crystal  symmetry  functional  unscreened free-carrier plasma energy ħω_p [eV]  unscreened plasma energy (minimum over polarisation directions) [eV]  negative of the ratio of the real to the imaginary part of the permittivity at 633 nm  solar absorptance of an opaque sample [%]  T_vis of a 10 nm film [%]  width of the hyperbolic region [eV]
ZnCuPt3  No. 15  r2SCAN  5.51  4.10  0.33  33  21  0.00
L13 CuPt3  -  r2SCAN  7.52  6.95  0.99  22  21  0.00